Simulation summary

At the GFN1-xTB (tight binding) level, Ga<sub>2</sub>AlP<sub>3</sub> (P3m1, No. 156) shows a cell volume of 132.7 Å³ and a number of atoms in the cell of 6.
At the r²SCAN level, TiSnS<sub>2</sub> (R-3m, No. 166) shows a unit-cell volume (hexagonal axes) of 254.5 Å³, a number of formula units Z of 3 and a volume per atom of 21.21 Å³.
According to r²SCAN+rVV10, In<sub>2</sub>SbTe<sub>2</sub> (Cm, No. 8) has a cell volume (Z = 4) of 731.6 Å³.
At the PET-OMat-S (machine-learned potential) level, Zr3Ni2PdAl3 (P-62m) shows a cell volume V (9 atoms) of 150.5 Å³ and a volume per atom of 16.72 Å³.
At the MS-PBEl level, Ti2RuRh (Fm-3m) shows a unit cell volume of 233.8 Å³ and a number of formula units Z of 4.
At the r²SCAN+rVV10 level, Co2O2(SO4)·3H2O (P-1) shows a unit cell volume of 633.6 Å³, a number of atoms in the cell of 72 and a volume per atom of 8.800 Å³.
At the BEEF-vdW level, Ti<sub>4</sub>CuNi (P4/mmm, No. 123) shows a conventional cell volume (Z = 1) of 90.98 Å³ and a volume per atom of 15.16 Å³.
According to r²SCAN, MoSeCl (F-43m, No. 216) has a unit cell volume (48 atoms) of 1005 Å³.
At the r²SCAN level, Mo<sub>5</sub>WAl<sub>8</sub> (Amm2, No. 38) shows a unit-cell volume of 425.7 Å³, a number of formula units Z of 2 and a volume per atom of 15.21 Å³.
According to GGA-PBEsol, FeAu (Pm-3m, No. 221) (remark: not the ground state) has a cell volume of 29.05 Å³, a number of atoms in the cell of 2 and a volume per atom of 14.52 Å³.
According to HSE, TiVGe (P4/nmm) has a unit-cell volume (6 atoms) of 88.60 Å³ and a volume per atom of 14.77 Å³.
According to r²SCAN, C40 VGe<sub>2</sub> has a unit cell volume of 130.0 Å³, a number of formula units Z of 3 and a volume per atom of 14.44 Å³.
According to rSCAN, rock-salt HfN (Fm-3m) has a conventional cell volume (8 atoms) of 92.50 Å³.
According to MACE-MPA-0 (machine-learned potential), MnFeCo<sub>2</sub> (P4/mmm, No. 123) has a cell volume V (Z = 1) of 46.90 Å³ and a volume per atom of 11.73 Å³.
At the r²SCAN level, K<sub>2</sub>Mn<sub>3</sub>O<sub>7</sub> (P-1, No. 2) shows a unit cell volume (24 atoms) of 309.4 Å³.
According to GGA-PBEsol, Au<sub>3</sub>AgBi<sub>2</sub>In<sub>2</sub> (Pmmm, No. 47) has a cell volume (Z = 1) of 173.1 Å³.
At the r²SCAN+rVV10 level, Zn3O2(CO3) (C2) shows a unit cell volume of 1314 Å³ and a number of formula units Z of 14.
According to r²SCAN, LiCa<sub>2</sub>NiN<sub>2</sub> (Pmmm, No. 47) has a unit cell volume of 266.6 Å³ and a number of atoms in the cell of 18.
According to GGA-PBEsol, HfRuN (P3m1) has a unit-cell volume of 39.39 Å³, a number of atoms in the cell of 3 and a volume per atom of 13.13 Å³.
According to HSE, Cu<sub>3</sub>TaTeS<sub>3</sub> (R3m, No. 160) has a volume of the conventional unit cell (hexagonal axes) of 550.8 Å³ and a number of formula units Z of 3.
According to GGA-PBEsol, HfZrCN (P3m1, No. 156) has a cell volume V of 48.29 Å³ and a number of formula units Z of 1.
At the r²SCAN+rVV10 level, CrSeI (P6<sub>3</sub>mc, No. 186) shows a volume of the conventional unit cell of 155.5 Å³, a number of formula units Z of 2 and a volume per atom of 25.92 Å³.
According to r²SCAN, Sc<sub>2</sub>Mo<sub>3</sub>O<sub>12</sub> (Ia-3d, No. 230) has a unit cell volume (136 atoms) of 2264 Å³ and a volume per atom of 16.65 Å³.
At the r²SCAN+rVV10 level, Rb<sub>4</sub>Tb<sub>3</sub>BiS<sub>8</sub> (R-3m, No. 166) shows a unit cell volume (hexagonal axes) of 1318 Å³ and a number of formula units Z of 3.